{"compound": "orthorhombic rhodium vanadate", "space_group": "#30", "method": "DFT-HSE06", "bulk modulus calculated with the HSE06 hybrid functional [GPa]": 211, "HSE06 shear modulus G [GPa]": 89, "Young's modulus calculated with HSE06 [GPa]": 235}
{"compound": "monoclinic CaAl₂F₈", "space_group": "#11", "method": "DFT-HSE06", "bulk modulus calculated with the HSE06 hybrid functional [GPa]": 25, "HSE06 shear modulus G [GPa]": 38, "Young's modulus calculated with HSE06 [GPa]": 76}